DFT (PBE) run on SnGeBi4Te8, sheet, +0.75% uniaxial strain in its plane, at right angles to a shortest lattice vector finished: average electron effective mass = 0.10 mₑ
DFT (PBEsol) run on triclinic SnGe2S4O2 [P1] finished: average electron effective mass = 0.36 mₑ
DFT (PBE) run on cubic K2SiF6 finished: average electron effective mass = 0.57 mₑ
DFT (PBEsol) run on calcite (CaCO3), uniaxially strained by +3% along [0001], zero transverse strain (remark: doubtful) finished: average electron effective mass = 1.70 mₑ
PW91 run on rhombohedral AgScS2 [R-3m] (remark: doubtful) finished: average electron effective mass = 1.54 mₑ
GLLB-SC run on rock-salt LiF, pressurized to 3 GPa finished: average electron effective mass = 0.92 mₑ
r2SCAN+rVV10 run on monoclinic SiAsH [P21/m] finished: average electron effective mass = 0.34 mₑ